First-principles data

compound	space group	functional	result
monoclinic Cd2Br3F	C2/m	r2SCAN+rVV10	main component Vzz of the EFG tensor at F -6.21 ×10²¹ V/m²; fluorine electric field gradient (EFG) asymmetry parameter 0.19
tetragonal Al2Ni9Nb	P4/mmm	DFT (r2SCAN)	main component Vzz of the EFG tensor at Nb 1.49 ×10²¹ V/m²; niobium electric field gradient (EFG) asymmetry parameter 0.00; Nb NQCC (absolute value) 11.5 MHz; highest zero-field quadrupole resonance frequency of the Nb nuclei 1.92 MHz; main component Vzz of the EFG tensor at Al 0.02 ×10²¹ V/m²
orthorhombic Zn2AuGd	Cmcm	DFT (r2SCAN)	main component Vzz of the EFG tensor at Gd 8.64 ×10²¹ V/m²; gadolinium electric field gradient (EFG) asymmetry parameter 0.12; Gd NQCC (absolute value) 265 MHz; highest zero-field quadrupole resonance frequency of the Gd nuclei 133 MHz; main component Vzz of the EFG tensor at Zn -2.16 ×10²¹ V/m²; zinc electric field gradient (EFG) asymmetry parameter 0.71
CaZn4	Cmcm	DFT (r2SCAN)	main component Vzz of the EFG tensor at Ca -0.77 ×10²¹ V/m²; calcium electric field gradient (EFG) asymmetry parameter 0.11; Ca NQCC (absolute value) 0.758 MHz; highest zero-field quadrupole resonance frequency of the Ca nuclei 0.162 MHz
BaY3F11	Pmma	DFT (r2SCAN)	main component Vzz of the EFG tensor at Ba 5.83 ×10²¹ V/m²; barium electric field gradient (EFG) asymmetry parameter 0.81; Ba NQCC (absolute value) 33.3 MHz; highest zero-field quadrupole resonance frequency of the Ba nuclei 18.4 MHz
trigonal MoNb4Ti	P-3m1	DFT (r2SCAN)	main component Vzz of the EFG tensor at Ti -0.59 ×10²¹ V/m²; titanium electric field gradient (EFG) asymmetry parameter 0.00; Ti NQCC (absolute value) 3.50 MHz; highest zero-field quadrupole resonance frequency of the Ti nuclei 0.750 MHz; main component Vzz of the EFG tensor at Mo 1.56 ×10²¹ V/m²; molybdenum electric field gradient (EFG) asymmetry parameter 0.00
Tl2SeS4	C2/m	r2SCAN+rVV10	main component Vzz of the EFG tensor at Tl -7.63 ×10²¹ V/m²; thallium electric field gradient (EFG) asymmetry parameter 0.12; main component Vzz of the EFG tensor at Se -67.0 ×10²¹ V/m²; selenium electric field gradient (EFG) asymmetry parameter 0.03; main component Vzz of the EFG tensor at S 20.2 ×10²¹ V/m²; sulfur electric field gradient (EFG) asymmetry parameter 0.83
triclinic MoO2Te	P-1	r2SCAN+U	main component Vzz of the EFG tensor at Mo 5.71 ×10²¹ V/m²; molybdenum electric field gradient (EFG) asymmetry parameter 0.17; Mo NQCC (absolute value) 3.04 MHz; highest zero-field quadrupole resonance frequency of the Mo nuclei 0.905 MHz; main component Vzz of the EFG tensor at O 3.46 ×10²¹ V/m²; oxygen electric field gradient (EFG) asymmetry parameter 0.19
monoclinic ScBr2Cl	C2/m	r2SCAN+rVV10	main component Vzz of the EFG tensor at Sc 0.40 ×10²¹ V/m²; scandium electric field gradient (EFG) asymmetry parameter 0.68; Sc NQCC (absolute value) 2.12 MHz; highest zero-field quadrupole resonance frequency of the Sc nuclei 0.431 MHz; main component Vzz of the EFG tensor at Br -12.7 ×10²¹ V/m²; bromine electric field gradient (EFG) asymmetry parameter 0.18
hexagonal In2Pd3Sr	P6/mmm	DFT (r2SCAN)	main component Vzz of the EFG tensor at Sr 2.80 ×10²¹ V/m²; strontium electric field gradient (EFG) asymmetry parameter 0.00; Sr NQCC (absolute value) 20.6 MHz; highest zero-field quadrupole resonance frequency of the Sr nuclei 3.44 MHz; main component Vzz of the EFG tensor at Pd -5.67 ×10²¹ V/m²; palladium electric field gradient (EFG) asymmetry parameter 0.36
orthorhombic AlAg2Ca	Pnma	DFT (r2SCAN)	main component Vzz of the EFG tensor at Al 1.88 ×10²¹ V/m²; aluminum electric field gradient (EFG) asymmetry parameter 0.10; Al NQCC (absolute value) 6.65 MHz; highest zero-field quadrupole resonance frequency of the Al nuclei 1.99 MHz
Zr2CoAs	Amm2	DFT (r2SCAN)	main component Vzz of the EFG tensor at Co -1.59 ×10²¹ V/m²; cobalt electric field gradient (EFG) asymmetry parameter 0.61; Co NQCC (absolute value) 16.1 MHz; highest zero-field quadrupole resonance frequency of the Co nuclei 3.32 MHz; main component Vzz of the EFG tensor at As -3.00 ×10²¹ V/m²; arsenic electric field gradient (EFG) asymmetry parameter 0.65